Tl$_{2}$NiCrF$_{6}$ (I4/mmm); r2SCAN+U; E_above_hull: 87 meV atom⁻¹; density ρ: 7.35 g/cm^3; formation energy E$_{f}$ calculated with spin–orbit coupling (SOC): -2.250 eV per atom